Calculated properties

Compound & Space group & Theory & Remark & Result \\
\hline
I3PZn3 & P31 & r2SCAN+rVV10 & - & net moment 0.00 μB/formula unit \\
C3Na2O7 & P21 & r2SCAN meta-GGA & - & net moment per formula unit 0.00 μB \\
BrFeTe & R3m & MGGAC & not the ground state & net magnetic moment 3.57 μB per formula unit \\
K4BeAs2 & R-3m & GGA-PBE & - & net moment m per formula unit 0.00 μ_B \\
VMn2Si & P4/mmm & r2SCAN meta-GGA & doubtful; another spin order may be lower & net moment 3.06 μB/formula unit \\
Sr-Ga compound SrGa8 & I4/mmm & GGA-PBEsol & - & total spin moment 0.00 μB/formula unit \\
Mn-Cu compound Mn3Cu5 & P2/m & HSE06 hybrid DFT & - & total magnetic moment 0.00 μB/formula unit \\
Th-Au-Be compound ThAu2Be2 & I4/mmm & r2SCAN meta-GGA & - & net magnetic moment 0.00 μB per formula unit \\
Mn-Rh-Sn compound MnRh2Sn & I4/mmm & r2SCAN meta-GGA & - & total magnetic moment 0.00 μB per formula unit \\
B2BaGeO6 & P1 & r2SCAN meta-GGA & - & total magnetic moment 0.00 μB/formula unit \\
Cu-Hf-Ga compound Cu2HfGa & Fm-3m & r2SCAN meta-GGA & - & net magnetic moment 0.00 μB/formula unit \\
thorium rhenium silicide (ThReSi3) & I4mm & r2SCAN+rVV10 & - & net magnetic moment 0.00 μB/formula unit \\
Rh-Co compound RhCo4 & Immm & DFT-LDA & another spin order may be lower & magnetic moment 6.53 μB per formula unit \\
Ba-Ca compound Ba7Ca & Im-3m & r2SCAN meta-GGA & - & net magnetic moment 0.00 μB per formula unit \\
ZnSeO3 & R-3 & r2SCAN+rVV10 & - & magnetic moment 0.00 μB per formula unit \\
lutetium tungsten carbide (LuWC2) & R-3m & r2SCAN meta-GGA & - & net magnetic moment 0.00 μB per formula unit \\
CeAg2Ge2 & I4/mmm & GGA-PBEsol & - & total magnetic moment 0.74 μB per formula unit \\
vanadium telluride (V3Te) & Pm-3n & r2SCAN meta-GGA & - & magnetic moment 0.00 μB per formula unit \\
tungsten phosphide (WP3) & Pnma & r2SCAN meta-GGA & - & magnetic moment 0.00 μB/formula unit \\
lutetium ruthenium germanide (Lu4Ru7Ge6) & Im-3m & r2SCAN meta-GGA & - & total magnetic moment per formula unit 0.00 μB \\
FeGe2 & I4/mcm & r2SCAN0 & in its own antiferromagnetic order & net moment 0.00 μB/formula unit \\
Tm2Au2In & P4/mbm & HSEsol & other calculations of this phase find no net moment & total spin moment 4.15 μB per formula unit \\
Ag16Cu8IrO32P7 & P1 & r2SCAN meta-GGA & - & net moment per formula unit 0.00 μB \\
Mn-Os-Ga compound Mn5Os2Ga & P-4m2 & r2SCAN meta-GGA & - & magnetic moment 4.77 μB/formula unit \\